SrB4O6F2 (P-1, No. 2)
functional: r²SCAN
volume: 12.2 Å³/atom

Bi4(P2Se6)3 (P-1, No. 2)
functional: r2SCAN+rVV10
bulk over shear modulus: 1.66
longitudinal sound speed: 2.84 km/s
transverse sound speed: 1.64 km/s
mean sound speed: 1.82 km/s
Debye temperature: 182 K
minimum lattice thermal conductivity: 0.38 W/(m K)

HfFe4As2 (P42/mnm, No. 136)
functional: r²SCAN
net moment: 1.38 μB/atom

A-lanthanum oxide, zirconium-for-lanthanum substitution adjacent to a vacant lanthanum site (Zr(La)–Va(La))
functional: HSE06
remark: the host may rearrange around Zr_La–v_La(-4); Zr_La–v_La(-4) may not be converged
transition level above valence band (-3/-4): 5.16 eV
transition level below conduction band (-3/-4): 0.15 eV

I2BrCl (Cmc21, No. 36)
functional: r2SCAN+rVV10
quadrupole coupling size (Cl): 66.4 MHz
highest NQR line (Cl): 33.2 MHz

RbTe (Pbam), +2.4% uniaxial strain along [100]
functional: LDA
volume: 36.4 Å³/atom

YRu2Cu2C (P4/mmm, No. 123)
functional: r²SCAN
density: 8.261 g/cm³
mean distance to the nearest neighbour: 2.215 Å
lattice constant a: 4.064 Å
lattice constant c: 5.234 Å
mean distance from the Cu site to its 5 nearest neighbours: 2.466 Å

V2WAl (Ama2, No. 40)
functional: r²SCAN
magnetisation: 0.18 T
spin polarisation at Fermi level: -43 %

rutile tantalum dioxide (P42/mnm, No. 136)
functional: r²SCAN
least plasma energy over polarisations: 2.98 eV
ratio of the second-greatest to the greatest of the three principal plasma energies: 0.40
share of sunlight that a flat surface absorbs: 53 %
plasmonic quality −ε1/ε2 at 555 nm: 0.11
reflectance at 555 nm: 36 %

YTaB4 (P6/mmm, No. 191)
functional: GGA-PBEsol
elastic constant C33: 427.4 GPa
elastic constant C44: 241.2 GPa
Drude plasma energy (mean over directions): 4.540 eV
Drude plasma energy (in the basal plane): 4.946 eV
Drude plasma energy (along c): 3.593 eV
resistivity times mean free path, ρλ (mean over directions): 18.61 10⁻¹⁶ Ω m²

SrV2O(PO4)2 (Pnma, No. 62)
functional: r2SCAN+U and HSE06
highest polar longitudinal frequency: 1250 cm-1

amorphous HfO2 covered by crystalline TiYN2, interfacial oxygen 7 nm⁻²
functional: r²SCAN
remark: a learned potential made the glass
work function of the parted electrode: 3.610 eV

TaMoIr2 (I4/mmm, No. 139)
functional: r²SCAN
mean Bader charge (Ta): 1.43 e
mean Bader charge (Mo): 0.70 e
mean Bader charge (Ir): -1.06 e

TaVCo2 (P4/mmm, No. 123)
functional: r²SCAN
states at Fermi level with spin-orbit coupling: 0.48 per eV per atom
cohesive energy with spin-orbit coupling: 5.52 eV/atom

Cu2Zn (Cmcm)
functional: r²SCAN
states at the Fermi level: 0.25 per eV per atom

RbNbO(SO4)2 (Pnma, No. 62)
functional: r²SCAN
field gradient Vzz (Rb): 2.90 ×10²¹ V/m²
field gradient's asymmetry (Rb): 0.26
quadrupole coupling size (Rb): 9.36 MHz
highest NQR line (Rb): 4.73 MHz
field gradient Vzz (Nb): -5.26 ×10²¹ V/m²
field gradient's asymmetry (Nb): 0.64

CoNiFeCu (Pmm2, No. 25)
functional: r²SCAN
net moment: 1.32 μB/atom

Cmce Ba2PdF6(100) on I4/mmm Ba2SnO4(001)
functional: r2SCAN+rVV10
work of separation: 1.02 J/m²
shortest distance across: 2.50 Å
interface dipole: 1.54 eV

FeTeCl7 (P1, No. 1)
functional: HSE06
sizes of the largest moments within atomic spheres (Fe): 3.90 μB
sizes of the largest moments within atomic spheres (Cl): 0.19 μB

CeCoGe (P4/nmm, No. 129)
functional: r²SCAN
electrons per atom (filled shells, Ge 4s): 1.3
band centre from the Fermi level (filled shells, Ge 4s): -8.81 eV
electrons per atom (filled shells, Ge 4p): 3.0
band centre from the Fermi level (filled shells, Ge 4p): -2.71 eV

ThOsSi3 (I4mm, No. 107)
functional: r²SCAN
remark: metallic, and in good metals electrons carry most of the heat
bulk over shear modulus: 1.89
longitudinal sound speed: 5.07 km/s
transverse sound speed: 2.82 km/s
mean sound speed: 3.14 km/s
Debye temperature: 357 K
minimum lattice thermal conductivity: 0.87 W/(m K)

Sr0.35Ba0.65WO4 (I41/a), random alloy
functional: HSE06
computed band gap with spin-orbit coupling: 6.20 eV
computed gap bowing: 0.11 eV

PbMo6S8 (R-3)
functional: r²SCAN
nearest neighbours (Mo–S): 2.39 Å
nearest neighbours (Pb–S): 2.83 Å

Ni2(SeO3)(SeO4) (Cm, No. 8)
functional: r2SCAN+U+rVV10
Neel temperature: 3.9 K
mean field temperature: 22 K
Curie Weiss temperature: -29 K
magnon bandwidth: 5.6 meV
fastest magnon speed: 2.4 km/s